Computed values

Formula	Space group	Case	Functional	Remark	Result
Pb3GeO5	P21	Pb vacancy (V_Pb), at (0.01, 0, 0.02), Wyckoff 2a	r²SCAN with HSE06 band edges	further charges may be stable	zero phonon line (electron capture at charge +2) 2.24 eV; relaxation energy (electron capture at charge +2) 0.56 eV; mean phonon energy (electron capture at charge +2) 51 meV; classical barrier to nonradiative capture (electron capture at charge +2) 1.26 eV; emission peak if radiative (electron capture at charge +2) 1.68 eV; emission width at 300 K (electron capture at charge +2) 0.46 eV
LaZr2F11	Ibam	-	r²SCAN	-	electron Frohlich coupling 10.2; hole Frohlich coupling 13.9; mean longitudinal polar phonon 57 meV
Dy2Te5O13	P-1	-	r²SCAN+rVV10	-	elastic constant (C45) 2.6 GPa; elastic constant (C46) 2.2 GPa; elastic constant (C56) -2.7 GPa
Y2Ir2Si	C2/c	-	r²SCAN	-	magnetic moment 0.0 μB per atom
AcNpO4	C2/c	-	r²SCAN+U	-	magnetic moment 0.3 μB per atom
Y5In2Bi	I4/mcm	-	r²SCAN	metallic, and in good metals electrons carry most of the heat	bulk over shear modulus 2.01; longitudinal sound speed 3.92 km/s; transverse sound speed 2.14 km/s; mean sound speed 2.39 km/s; Debye temperature 231 K; minimum lattice thermal conductivity 0.48 W/(m K)
YAg3Zn	P21/m	-	r²SCAN	-	interband ε2 (0.5 eV) 94; interband ε2 (0.75 eV) 84; interband ε2 (1 eV) 62; interband ε2 (1.25 eV) 48; interband ε2 (1.5 eV) 34; interband ε2 (2 eV) 15
ZnAl2SiO6	Cmcm	-	r²SCAN	-	volume 9 Å³ per atom